compound, space group, case, method, remark, result
GaPd4Sc2Y, "R-3m, No. 166", -, DFT (r2SCAN), -, unscreened Drude ħω_p 3.56 eV; minimum unscreened plasma energy over polarizations 3.50 eV; lowest bulk plasmon energy 11.83 eV; Q_LSP (−ε′/ε″) at 633 nm 0.48; solar energy absorption of an opaque layer 41 %; daylight transmittance of a 10 nm film 41 %
Au2ZnF8, "P2_1/c, No. 14", Au on the Zn site (AuZn), r2SCAN with HSE06 band edges, -, "ZPL position for electron capture by a center of charge +1 2.60 eV; relaxation energy for electron capture in charge state +1 0.65 eV; ⟨ħω⟩ (e⁻ capture, initial q = +1) 47 meV; S (Huang–Rhys, lower bound) for e⁻ capture at q = +1 14.0; classical barrier for electron capture by multiphonon emission at a center of charge +1 1.46 eV; Eem (radiative e⁻ capture, initial charge +1) 1.95 eV"
Sn2CdNa6, "C2/m, No. 12", -, DFT (r2SCAN), -, density of electronic states g(E) within roughly 0.2 eV on either side of the Fermi level 0.077 states/eV per atom
Sr2CuP2O8, "C2/m, No. 12", -, DFT (r2SCAN), without LO-TO splitting, maximum zone-center phonon frequency (no LO-TO splitting) 1127 cm^-1
Ba8PdAg2Au, P2/m, -, DFT (r2SCAN), -, partial DOS of Ba 5d states at EF per eV and Ba atom 0.85; partial DOS of Pd 4d states at EF per eV and Pd atom 0.047; partial DOS of Ag 4d states at EF per eV and Ag atom 0.020; partial DOS of Au 5d states at EF per eV and Au atom 0.021
Ga3FeTa2, "P6_3/mmc, No. 194", -, DFT (r2SCAN), "metallic, and in good metals electrons carry most of the heat", B/G 1.70; P-wave velocity VP 5.20 km s⁻¹; shear wave velocity 2.98 km s⁻¹; Debye sound velocity vD 3.32 km s⁻¹; θD 404 K; minimal lattice thermal conductivity (k_min) 1.0 W/(m·K)
Y3CuAl3Sn2, P-62m, -, DFT (PBEsol), -, ΔEf -0.62 eV per atom
mullite-type Al4Bi2O9, -, "O-site vacancy (VO), 4g (0.14, 0.07, 0), in the defect's most favourable growth limit", r2SCAN with HSE06 band edges, further charges may be stable, defect formation energy at the valence band maximum (q = +2) -2.40 eV; defect formation energy at the valence band maximum (q = +1) 0.03 eV; defect formation energy at the valence band maximum (q = 0) 2.71 eV